Formula, Space group, Functional, Result
tantalum vanadium selenide (TaVSe5), Pm, PET-OMAD-S+D3(BJ) (machine-learned potential), unit cell volume (7 atoms) 175.2 Å³
V6CN5, P2/m, GFN1-xTB (tight binding), cell volume V 100.5 Å³; number of atoms in the cell 12
LiPdIn2 intermetallic, Fm-3m, PET-MAD-S 1.6 (machine-learned potential), volume of the conventional unit cell (Z = 4) 282.1 Å³; volume per atom 17.63 Å³
ordered AlP0.4As0.6, R3m, CHGNet 0.3.0 (machine-learned potential), unit cell volume (hexagonal axes) 666.2 Å³; number of atoms in the cell 30
LiCu2TaSe4, P-42m, DFT (r2SCAN), volume of the unit cell (Z = 1) 201.7 Å³
CdSc2S4, Fd-3m, r²SCANh, cell volume (Z = 8) 1249 Å³
copper mercury indium telluride (Cu3Hg2In3Te8), P-4, hybrid DFT (HSE06), cell volume (Z = 1) 507.5 Å³
CdZnSn2Sb4, Ama2, DFT (PBEsol), unit-cell volume 1048 Å³; number of formula units Z 4
InAsTe, Pnma, vdW-DF3-opt2, unit cell volume (12 atoms) 359.5 Å³
W2Y2Si2C, C2/m, DFT (r2SCAN), unit-cell volume 246.0 Å³; number of atoms in the cell 14
tantalum niobium oxide (TaNb3O8), Cmmm, DFT (PBEsol), cell volume 279.8 Å³; number of formula units Z 2; volume per atom 11.66 Å³
orthorhombic ZnGeN2, -, HSEsol, unit cell volume 177.8 Å³; number of formula units Z 4